| formula | space group | case | theory | result |
|---|---|---|---|---|
| MgMoTeO₆ | P2₁2₁2 | Mo vacancy (VMo) | DD-RSH-CAM | transition level above valence band (+2/0) 1.99 eV; transition level below conduction band (+2/0) 3.25 eV; transition level above valence band (0/-2) 2.20 eV; transition level below conduction band (0/-2) 3.04 eV; transition level above valence band (-2/-6) 3.58 eV; transition level below conduction band (-2/-6) 1.66 eV |
| Zn₂PSe₄ | I4̄2m | - | GGA-PBEsol | lowest optical phonon at the zone centre (negative if imaginary) -94.64 cm⁻¹ |
| cubic Ba₂CaWO₆ | - | holes | HSE06 with spin–orbit coupling | Seebeck coefficient at 600 K (doping 1e+18 per cm³) 824 μV/K; Seebeck coefficient at 600 K (doping 1e+19 per cm³) 626 μV/K; Seebeck coefficient at 600 K (doping 1e+20 per cm³) 428 μV/K; Seebeck coefficient at 600 K (doping 1e+21 per cm³) 230 μV/K |
| Pd₄SnSb₁₂ | Im3̄ | - | r2SCAN+rVV10 | field gradient's asymmetry (Sb) 0.97; quadrupole coupling size (Sb) 100 MHz; highest NQR line (Sb) 26.7 MHz |